{"formula": "Ag2Mn2GeS6", "sg": "C2/m", "xc": "r2SCAN", "Curie Weiss temperature [K]": -32}
{"formula": "ZnCoO3", "sg": "C2/c", "xc": "r2SCAN+U", "Curie Weiss temperature [K]": -45}